Calculated properties

We ran DFT-r2SCAN on CoPd5 (Cmmm) and found that its conventional cell volume is 173.8 Å³, its number of atoms in the cell is 12 and its volume per atom is 14.48 Å³. When Hf2Br6Cl (C2/m, #12) is calculated with r²SCAN+rVV10, the conventional cell volume is 1078 Å³ and the number of formula units Z is 4. When Zn3TeS2 (Cmc21) is calculated with r²SCAN+rVV10, the conventional cell volume is 527.0 Å³, the number of atoms in the cell is 24 and the volume per atom is 21.96 Å³. When phosphoric acid (P21/c, #14) is calculated with PET-OMATPES (a learned potential that was trained on r²SCAN), at its own relaxed structure and not DFT's, the conventional cell volume is 308.5 Å³ and the number of formula units Z is 4. We ran PET-OMat-S (machine-learned potential) on Sr2FeOsO6 (I4/mmm, #139) and found that its conventional cell volume is 250.6 Å³, its number of atoms in the cell is 20 and its volume per atom is 12.53 Å³. We ran r²SCAN+rVV10 on ZrBe2 (P6/mmm, #191) and found that its conventional cell volume (Z = 1) is 40.77 Å³ and its volume per atom is 13.59 Å³. We ran DFT-r2SCAN on SrCaAgIn (F-43m, #216) and found that its conventional cell volume is 469.0 Å³ and its number of formula units Z is 4. We ran DFT (LDA) on Cs2TlBiF6 (Fm-3m, #225) and found that its conventional cell volume (40 atoms) is 863.1 Å³. We ran DFT-r2SCAN on Si2AsH4 (Fddd, #70) and found that its conventional cell volume is 6946 Å³, its number of formula units Z is 32 and its volume per atom is 31.01 Å³. When HfZrGe2O8 (Cm) is calculated with SevenNet-l3i5 (machine-learned potential), the conventional cell volume is 304.3 Å³ and the number of formula units Z is 2. We ran AM05 on Ba2In2Se5 (Pbca) and found that its conventional cell volume (Z = 8) is 2225 Å³. When Nb4Se7S (P3m1, #156) is calculated with r²SCAN+rVV10, the conventional cell volume (12 atoms) is 261.7 Å³. We ran DFT-r2SCAN on LaCu2BiO2S2 (Cmm2, #35) and found that its conventional cell volume is 792.5 Å³, its number of atoms in the cell is 48 and its volume per atom is 16.51 Å³. We ran DFT-r2SCAN on nickel diphosphide (Pnnm, #58) and found that its conventional cell volume (6 atoms) is 82.06 Å³. When K2PbSnIBrCl4 (P-1) is calculated with r²SCAN+rVV10, the conventional cell volume (Z = 2) is 662.2 Å³. We ran DFT-r2SCAN on Sc2CuIn (Fm-3m) and found that its conventional cell volume is 318.6 Å³ and its number of atoms in the cell is 16.